DFT results

Within DFT (r2SCAN), an excess electron self-trapped as a small polaron in Bi₃InMo₂O₁₂ (space group C2/c) is found to have a trapping energy of 0.58 eV, a level below conduction band of 1.46 eV, a distortion energy of 0.88 eV and a hopping barrier of 0.29 eV.
Be_B in dicalcium hexaborate (Ca₂B₆O₁₁) (space group P2₁/c) (site 4e at 0.01 0.25 0.99) was studied in hybrid DFT (HSE06) (remark: further charges may be stable), where its transition level above valence band (0/-1) equals 1.25 eV and its transition level below conduction band (0/-1) equals 6.27 eV.